According to DFT (r2SCAN), ZnSc<sub>2</sub>N [Cmcm] has a ħω_p (minimum over directions) of 1.35 eV, an intraband plasma frequency maximised over crystal directions of 4.28 eV, a plasma frequency along the a axis of 4.28 eV, a plasma frequency along the b axis of 1.35 eV, a c-axis plasma energy ħω_p of 2.19 eV and a root mean square Fermi velocity of 3.26 10⁵ m/s.